r2SCAN+SOC gives holes in the valence band of Cu2MgSiSe2S2 (#5) a thermopower at room temperature for a doping level of 1e+18 cm⁻³ of 592 μV/K, a thermopower at room temperature for a doping level of 1e+19 cm⁻³ of 396 μV/K, a thermopower at room temperature for a doping level of 1e+20 cm⁻³ of 213 μV/K and a thermopower at room temperature for a doping level of 1e+21 cm⁻³ of 103 μV/K. r2SCAN+rVV10 gives NaBrO2·3H2O (P-1) a band-gap shift per unit pressure of -1.7 meV/GPa, a calculated ∂E_g/∂(ln V) of 0.03 eV, a calculated slope of the minimum direct gap vs. ln(V/V_0) of -0.15 eV and a bulk modulus under hydrostatic loading of 20.1 GPa. DFT-r2SCAN predicts that Ti3Ni4Al (#123) has a mean Bader effective charge Q_B of Ti of 1.37 e, a mean Bader effective charge Q_B of Ni of -1.38 e and a mean Bader effective charge Q_B of Al of 1.41 e. DFT-r2SCAN predicts that CeIr3B2 (P6/mmm) has a Fermi-level DOS including spin-orbit effects of 0.40 per eV per atom. HSEsol gives 1T-PdSe2 (P-3m1) (-1% uniaxial strain along [1-100]) an average DOS within approximately ±0.2 eV of the Fermi level of 0.285 states/eV per atom, an average Fermi velocity of 5.726 10⁵ m/s, a total energy per atom referenced to zero strain of 0.657 meV atom⁻¹ and a tension-positive uniaxial stress of -1.123 GPa. DFT-PBEsol gives TiZrGe (#129) a B_0 of 120 GPa. DFT-r2SCAN predicts that CaCuScTe2S (#63) has a conduction-band effective mass along a of 0.37 m_0, an electron effective mass along the b axis of 0.66 m_0 and an electron effective mass along [001] of 0.96 m_0. DFT-PBEsol gives CaGeN (#129) a lowest Γ-point phonon frequency excluding acoustic modes (imaginary reported as negative) of 123.5 cm⁻¹. PET-OMAD-S (machine-learned potential) predicts that BaCaGeBi (#47) has a lowest Γ-point phonon frequency excluding acoustic modes (imaginary reported as negative) of 54.62 cm⁻¹. DFT-PBEsol predicts that HfZr3Co4Ni4Zn4 (P-43m) has a cell volume per atom of 13.4 Å³/atom. r2SCAN shifted to the HSE06 gap gives CsUO2(NO3)3 (#167) a refractive index n (λ → ∞) of 1.63, a high-frequency dielectric constant ε_∞ of 2.65, a n(589 nm) of 1.65, a birefringence in the long-wavelength limit of 0.144, a birefringence Δn at 589 nm of 0.161 and an Abbe no. of 38. r2SCAN with HSE06 band edges predicts that N(O) in Ca3Al2O6 (#139) (site 4e, (x, y, z) = (0, 0, 0.3), μ limit with the lowest defect E_form) has a ΔH_f (E_F = E_VBM + E_g/2) of 1.76 eV. r2SCAN+U predicts that FeHfF6 (#2) has a separation of the two highest valence bands in the VBM spin channel of 2.10 eV. DFT-r2SCAN predicts that VW2CN2 (#5) has an a-axis lattice constant of 6.241 angstrom, a unit-cell parameter b of 4.927 angstrom, a c-axis lattice parameter of 3.967 angstrom, a mass density of 13.06 g/cm³, a mean nearest-neighbor separation of 2.134 angstrom and a β (conventional cell) of 107.0 degrees. r2SCAN+rVV10 gives a HfC(100) (Fm-3m)/NdOBr(001) (P4/nmm) stack (remark: this method failed a lab check: work of separation) a work of separation W_sep of 0.331 J/m2. r2SCAN+rVV10 predicts that RbGaTe2 (#140) has an electron effective mass m* of 0.31 m_0. DFT-r2SCAN predicts that Zr4CSb2N (#164) has a 4d orbital population per Zr atom (occupied states) of 2.9, a barycentre of the filled part of the Zr 4d band referenced to the Fermi energy of -2.84 eV, a 2p orbital population per C atom (occupied states) of 3.3, a barycentre of the filled part of the C 2p band referenced to the Fermi energy of -3.25 eV, a 5s orbital population per Sb atom (occupied states) of 1.6 and a barycentre of the filled part of the Sb 5s band referenced to the Fermi energy of -9.87 eV. DFT-r2SCAN predicts that NbMn4Al (#216) (remark: metallic, and in good metals electrons carry most of the heat) has a Pugh's ratio B/G of 1.38, a longitudinal acoustic velocity of 5.69 km s⁻¹, a S-wave velocity V_S of 3.46 km s⁻¹, a Debye sound velocity v_D of 3.82 km s⁻¹, a T_Debye of 479 K and a minimum lattice thermal conductivity of 1.2 W/m·K. DFT-r2SCAN predicts that α-K2CO3 has a shortest C–O bond length of 1.29 angstrom and a shortest K–O bond length of 2.65 angstrom. a learned potential, on a structure that the potential relaxed and DFT didn't gives La2PtSe (#63) a MLIP-relaxed volume (no DFT relaxation) of 26.39 Å³/atom, a MLIP formation energy (MLIP-relaxed structure, no DFT relaxation) of -1.629 eV per atom and a ML-potential decomposition energy (negative if stable, structure relaxed by the potential and not by DFT) of 48 meV atom⁻¹. r2SCAN+rVV10 gives amorphous arsenic-tellurium-selenium (40 at.% As, 45 at.% Te and 15 at.% Se) (remark: a learned potential made the glass) a ρ of 5.178 g/cm³, a Young's modulus E of 18.509 GPa, a CN_avg of 2.453, an average bond length of 2.601 angstrom and a ΔE_f of 0.082 eV per atom. r2SCAN+rVV10 gives C6H22N4OS3Sn (#2) a Pugh's ratio B/G of 2.43, a longitudinal acoustic velocity of 4.03 km s⁻¹, a S-wave velocity V_S of 2.08 km s⁻¹, a Debye sound velocity v_D of 2.32 km s⁻¹, a T_Debye of 327 K and a minimum lattice thermal conductivity of 1.0 W/m·K. DFT-r2SCAN gives Pd4Zn2InSn (#123) a Fermi-level DOS projected onto Pd 4d orbitals (per eV per Pd atom) of 0.23, a Fermi-level DOS projected onto Zn 3d orbitals (per eV per Zn atom) of 0.007, a Fermi-level DOS projected onto In 5s orbitals (per eV per In atom) of 0.068, a Fermi-level DOS projected onto In 5p orbitals (per eV per In atom) of 0.50, a Fermi-level DOS projected onto Sn 5s orbitals (per eV per Sn atom) of 0.088 and a Fermi-level DOS projected onto Sn 5p orbitals (per eV per Sn atom) of 0.49. r2SCAN+rVV10 gives a HfSe2(0001) (P-3m1)/AlInAs2(100) (P-4m2) [zincblende (110)] stack a work of separation W_sep of 0.233 J/m2, a minimum distance across the interface d_min of 3.33 angstrom and a potential step due to the interface dipole of 0.0529 eV. DFT-r2SCAN predicts that Sr4Sn3O10 (#139) (biaxial ε_∥ = +0.8%, (100) plane) has a hole effective mass m_h* harmonically averaged over directions of 1.283 m_0, a total energy per atom referenced to zero strain of 1.562 meV atom⁻¹ and an average in-plane stress (tensile positive) of 2.489 GPa. DFT-r2SCAN predicts that Ba2Pt5Si (#107) has a barium electric field gradient (V_zz) of 18.5 ×10²¹ V/m², a Ba-site field-gradient asymmetry parameter of 0.24, a modulus of the barium nuclear quadrupole coupling e²Qq/h of 105 MHz and a highest ν_NQR(Ba) of 53.2 MHz. DFT (LDA) gives I(Se) (4-fold site) in orthorhombic CuSe (1 in every 18 substituted) (remark: doubtful: it includes the strain energy of another functional's geometry) an energy of substitution of 0.07 eV. r2SCAN+U+rVV10 gives Ra2MnCl6 (P21/c) an electron effective mass along the b axis of 1.9 m_0, an electron effective mass m_e* at 5° from a of 4.9 m_0 and an electron effective mass at 5° from the normal to the ab plane of 8.9 m_0. r2SCAN+rVV10 gives C17H15ClO2 (P21) a conduction-band effective mass along a of 3.2 m_0, an electron effective mass along the b axis of 13 m_0 and an electron effective mass along [001] of 24 m_0. DFT-r2SCAN gives MnV5O12(0 0 1) surface (#5) (outermost layer half a layer of O, subsurface O and MnV2O2) a work function of 5.03 eV. DFT-r2SCAN gives YNi4Al8(1 0 0) surface (#139) (outermost layer YAl4, subsurface Al) a work function of 4.12 eV. DFT-HSE06 gives Rb5I4Br (I4/mmm) a calculated minimum direct band gap of 4.88 eV, a calculated band gap with SOC of 4.54 eV and a calculated lowest direct energy gap with spin–orbit effects of 4.54 eV.